Computed values

With DFT (r2SCAN), we obtain for CaNiCuGa (R3m) a formation energy relative to the convex hull of 48 meV per atom, an atomization energy per atom of 3.70 eV/atom, an electronic density of states at the Fermi level N(E_F) of 0.47 per eV per atom, a Sommerfeld parameter γ from the bare DOS at E_F of 4.40 mJ/(mol K²) and a D_calc of 5.25 g/cc.

With DFT (r2SCAN), we obtain for Li2BaCd2Ge2 (#166) a formation energy relative to the convex hull of 0.0 meV per atom, an atomization energy per atom of 2.63 eV/atom, an electronic density of states at the Fermi level N(E_F) of 0.24 per eV per atom, a Sommerfeld parameter γ from the bare DOS at E_F of 3.92 mJ/(mol K²) and a D_calc of 5.40 g/cc.

Calculations on La3Pt8Au (#160) with DFT (r2SCAN) yield a formation energy relative to the convex hull of 0.0 meV per atom, an atomization energy per atom of 6.08 eV/atom, an electronic density of states at the Fermi level N(E_F) of 0.56 per eV per atom, a Sommerfeld parameter γ from the bare DOS at E_F of 15.8 mJ/(mol K²), a D_calc of 15.54 g/cc and a formation energy E_f calculated with spin–orbit coupling (SOC) of -0.994 eV/atom.

Calculations on SrCuAlGe2 (#119) with DFT (r2SCAN) yield a formation energy relative to the convex hull of 60 meV per atom, an atomization energy per atom of 3.80 eV/atom, an electronic density of states at the Fermi level N(E_F) of 0.30 per eV per atom, a Sommerfeld parameter γ from the bare DOS at E_F of 3.55 mJ/(mol K²) and a D_calc of 5.47 g/cc.

With DFT (r2SCAN), we obtain for La2MgRh4As3 (P-4m2) a formation energy relative to the convex hull of 41 meV per atom, an atomization energy per atom of 5.00 eV/atom, an electronic density of states at the Fermi level N(E_F) of 0.43 per eV per atom, a Sommerfeld parameter γ from the bare DOS at E_F of 10.1 mJ/(mol K²) and a D_calc of 8.35 g/cc.

With DFT (r2SCAN), we obtain for AmIrH6 (R-3m) a formation energy relative to the convex hull of 3 meV per atom, an atomization energy per atom of 3.33 eV/atom, an electronic density of states at the Fermi level N(E_F) of 0.40 per eV per atom, a Sommerfeld parameter γ from the bare DOS at E_F of 7.52 mJ/(mol K²), a D_calc of 10.42 g/cc and a formation energy E_f calculated with spin–orbit coupling (SOC) of -0.412 eV/atom.

With DFT (r2SCAN), we obtain for WFe4Pt (F-43m) a formation energy relative to the convex hull of 148 meV per atom, an atomization energy per atom of 5.39 eV/atom, an electronic density of states at the Fermi level N(E_F) of 0.70 per eV per atom, a Sommerfeld parameter γ from the bare DOS at E_F of 9.84 mJ/(mol K²), a D_calc of 13.16 g/cc and a formation energy E_f calculated with spin–orbit coupling (SOC) of 0.009 eV/atom.

With r2SCAN+U, we obtain for V4O7F5 (C2) a formation energy relative to the convex hull of 23 meV per atom, an electronic density of states at the Fermi level N(E_F) of 0.21 per eV per atom, a Sommerfeld parameter γ from the bare DOS at E_F of 8.0 mJ/(mol K²) and a D_calc of 3.55 g/cc.

With DFT (r2SCAN), we obtain for SrPdSn2 (#63) a formation energy relative to the convex hull of 9 meV per atom, an atomization energy per atom of 3.81 eV/atom, an electronic density of states at the Fermi level N(E_F) of 0.31 per eV per atom, a Sommerfeld parameter γ from the bare DOS at E_F of 2.96 mJ/(mol K²), a D_calc of 7.03 g/cc and a formation energy E_f calculated with spin–orbit coupling (SOC) of -0.705 eV/atom.

Calculations on Ca3Pt8Ge (#160) with DFT (r2SCAN) yield a formation energy relative to the convex hull of 76 meV per atom, an atomization energy per atom of 5.44 eV/atom, an electronic density of states at the Fermi level N(E_F) of 0.59 per eV per atom, a Sommerfeld parameter γ from the bare DOS at E_F of 16.6 mJ/(mol K²), a D_calc of 12.99 g/cc and a formation energy E_f calculated with spin–orbit coupling (SOC) of -0.776 eV/atom.

Calculations on Y4ScIn5 (#123) with DFT (r2SCAN) yield a formation energy relative to the convex hull of 24 meV per atom, an atomization energy per atom of 3.83 eV/atom, an electronic density of states at the Fermi level N(E_F) of 0.47 per eV per atom, a Sommerfeld parameter γ from the bare DOS at E_F of 11.2 mJ/(mol K²) and a D_calc of 6.32 g/cc.

With DFT (r2SCAN), we obtain for ZrCrGa5 (P4/mmm) a formation energy relative to the convex hull of 52 meV per atom, an atomization energy per atom of 3.63 eV/atom, an electronic density of states at the Fermi level N(E_F) of 0.31 per eV per atom, a Sommerfeld parameter γ from the bare DOS at E_F of 5.18 mJ/(mol K²) and a D_calc of 6.92 g/cc.